Calculated properties

r²SCAN predicts that Ni15Al4Ge [P4/mmm] has a principal EFG component V_zz at the Ge site of 0.81 ×10²¹ V/m², an electric field gradient asymmetry η at the germanium nucleus of 0.00, a magnitude of the Ge quadrupole coupling constant of 3.84 MHz and a max. NQR freq. (Ge) of 0.640 MHz.
r²SCAN gives LaYAu2 [P4/mmm] a principal EFG component V_zz at the La site of 5.74 ×10²¹ V/m², an electric field gradient asymmetry η at the lanthanum nucleus of 0.00, a magnitude of the La quadrupole coupling constant of 28.6 MHz, a max. NQR freq. (La) of 6.13 MHz, a principal EFG component V_zz at the Y site of -2.46 ×10²¹ V/m² and an electric field gradient asymmetry η at the yttrium nucleus of 0.00.
r²SCAN predicts that Li₂ScNpSe₄ [P2/m] has a principal EFG component V_zz at the Sc site of -0.68 ×10²¹ V/m², an electric field gradient asymmetry η at the scandium nucleus of 0.67, a magnitude of the Sc quadrupole coupling constant of 3.64 MHz and a max. NQR freq. (Sc) of 0.743 MHz.
r²SCAN predicts that Mn₂FeAl₃ [P4/mmm] has a principal EFG component V_zz at the Mn site of 5.18 ×10²¹ V/m², an electric field gradient asymmetry η at the manganese nucleus of 0.00, a magnitude of the Mn quadrupole coupling constant of 41.3 MHz, a max. NQR freq. (Mn) of 12.4 MHz, a principal EFG component V_zz at the Fe site of 2.74 ×10²¹ V/m² and an electric field gradient asymmetry η at the iron nucleus of 0.00.
r²SCAN gives ZnGeF6 [P-31c] a principal EFG component V_zz at the Zn site of -1.38 ×10²¹ V/m², an electric field gradient asymmetry η at the zinc nucleus of 0.00, a magnitude of the Zn quadrupole coupling constant of 4.06 MHz, a max. NQR freq. (Zn) of 1.22 MHz, a principal EFG component V_zz at the Ge site of -0.54 ×10²¹ V/m² and an electric field gradient asymmetry η at the germanium nucleus of 0.00.
r²SCAN gives LiCuZrSe₃ [P2₁/m] a principal EFG component V_zz at the Li site of 0.059 ×10²¹ V/m², an electric field gradient asymmetry η at the lithium nucleus of 0.29, a magnitude of the Li quadrupole coupling constant of 0.057 MHz, a max. NQR freq. (Li) of 0.029 MHz, a principal EFG component V_zz at the Cu site of 1.64 ×10²¹ V/m² and an electric field gradient asymmetry η at the copper nucleus of 0.30.
r²SCAN predicts that La₂Rh₂Zn [P4/mbm] has a principal EFG component V_zz at the Zn site of 5.06 ×10²¹ V/m², an electric field gradient asymmetry η at the zinc nucleus of 0.00, a magnitude of the Zn quadrupole coupling constant of 14.9 MHz and a max. NQR freq. (Zn) of 4.48 MHz.
r²SCAN predicts that SrCaMg₂Si₂ [P-3m1] has a principal EFG component V_zz at the Si site of 0.92 ×10²¹ V/m² and an electric field gradient asymmetry η at the silicon nucleus of 0.00.
r²SCAN predicts that V₆Mn₅Co [Immm] has a principal EFG component V_zz at the Co site of -0.18 ×10²¹ V/m², an electric field gradient asymmetry η at the cobalt nucleus of 0.34, a magnitude of the Co quadrupole coupling constant of 1.84 MHz and a max. NQR freq. (Co) of 0.389 MHz.
r²SCAN predicts that CePaAsN₂ [I4mm] has a principal EFG component V_zz at the As site of -2.84 ×10²¹ V/m², an electric field gradient asymmetry η at the arsenic nucleus of 0.00, a magnitude of the As quadrupole coupling constant of 21.4 MHz, a max. NQR freq. (As) of 10.7 MHz, a principal EFG component V_zz at the N site of -0.72 ×10²¹ V/m² and an electric field gradient asymmetry η at the nitrogen nucleus of 0.28.
r2SCAN+rVV10 predicts that Cs₂HfTe₃ [Cmcm] has a principal EFG component V_zz at the Cs site of 6.05 ×10²¹ V/m², an electric field gradient asymmetry η at the cesium nucleus of 0.65, a magnitude of the Cs quadrupole coupling constant of 0.502 MHz, a max. NQR freq. (Cs) of 0.103 MHz, a principal EFG component V_zz at the Hf site of -8.35 ×10²¹ V/m² and an electric field gradient asymmetry η at the hafnium nucleus of 0.82.
r²SCAN gives BaRh2B2 [I4/mmm] a principal EFG component V_zz at the Ba site of -21.3 ×10²¹ V/m², an electric field gradient asymmetry η at the barium nucleus of 0.00, a magnitude of the Ba quadrupole coupling constant of 122 MHz, a max. NQR freq. (Ba) of 60.9 MHz, a principal EFG component V_zz at the Rh site of 9.40 ×10²¹ V/m² and an electric field gradient asymmetry η at the rhodium nucleus of 0.00.